Calculated properties

| Formula | Space group | Case | Functional | Result |
|---|---|---|---|---|
| 3C-silicon carbide | - | +4.5% strain along [111], no Poisson relaxation | LDA | strain energy E<sub>s</sub> 32.58 meV/atom; stress along the uniaxial loading direction (positive for tension) 22.79 GPa |
| Sc6NiSi3 | Pmmm | no spin | PBE | calculated density 3.59 g/cm3; cohesive energy 4.96 eV atom⁻¹; Fermi-level density of states 0.82 per eV per atom |